DFT results

crystal	symmetry	functional	result
IrSr2	No. 140	r2SCAN	volume of the conventional unit cell 362.7 Å³; number of atoms in the cell 12
Al4Cu5Hf	No. 123	PBEsol	volume of the conventional unit cell 135.3 Å³; number of atoms in the cell 10
CsCl-type RuTi	-	AM05	volume of the conventional unit cell 28.16 Å³; number of atoms in the cell 2
rock salt zinc oxide	No. 225	PET-MAD-S 1.6 (machine-learned potential)	volume of the conventional unit cell (Z = 4) 77.49 Å³; volume per atom 9.686 Å³
Cs2F6LiSc	No. 225	r2SCAN	volume of the conventional unit cell (40 atoms) 645.6 Å³
HgPb2Sn2Te5	No. 8	r2SCAN+SOC	volume of the conventional unit cell 673.7 Å³; number of atoms in the cell 20
MnNiSe2	No. 115	optPBE-vdW	volume of the conventional unit cell 77.95 Å³; number of formula units Z 1
AlSc	No. 221	PBEsol	volume of the conventional unit cell (54 atoms) 1017 Å³; volume per atom 18.84 Å³